Calculations on FeSc₂RuTe₆ in P4/mmm with r²SCAN+rVV10 yield a maximum magnetic moment on an individual atom of 3.19 μ_B, a μ_0M_s of 0.02 T, a Fermi-level spin polarization magnitude of 4 % and a lowest energy among non-FM spin configurations, referenced to FM of -84 meV per magnetic atom.